crystal	space group	method	result
V5Ir	Cmmm	rSCAN	DOS within ~0.2 eV of E$_F$ 0.743 states/eV per atom
ScPtSb(110) (F-43m) covered by ZnSnP$_2$(110) (I-42d)	-	r2SCAN+rVV10	interface separation energy 1.37 J/m2; d$_{min}$ (film–substrate) 2.43 Å; interfacial dipole shift 0.83 eV